{"formula": "Ba3Au4Sb2", "sg": "C2/m", "case": "121Sb Mössbauer spectrum", "xc": "r2SCAN+rVV10", "antimony isomer shift referenced to InSb [mm/s]": 0.77, "antimony nuclear quadrupole coupling e²Qq [mm/s]": 10.20, "V_zz at the Sb nucleus [×10²¹ V/m²]": -23.3, "(V_xx − V_yy)/V_zz at the Sb site": 0.32}
{"formula": "intermetallic IrCd4", "sg": "Im-3m, no. 229", "case": "(110) slab", "xc": "DFT (r2SCAN)", "remark": "on (110), O nearest to Cd, H to Ir", "ΔE‡_diss from H2O(g) (r²SCAN) [eV]": 0.32, "H2O dissociation barrier relative to the adsorbed molecule at the r2SCAN level [eV]": 0.63, "r2SCAN transition-state energy for H2O dissociation [eV]": 0.32}
{"formula": "Hf2RuPdSb2 (hafnium ruthenium palladium antimonide)", "sg": "I-42d, no. 122", "xc": "DFT (r2SCAN)", "ΔE_hull [meV atom⁻¹]": 0.0, "cohesive energy per atom [eV per atom]": 5.52, "density [g cm⁻³]": 10.74, "formation energy with SOC [eV per atom]": -0.818}
{"formula": "MgPd2PtO6", "sg": "Cmmm", "xc": "r2SCAN with HSE06 band edges", "p-type pinning energy E_pin(p) − E_VBM [eV]": -0.47, "n-type doping limit below the CBM [eV]": -0.05}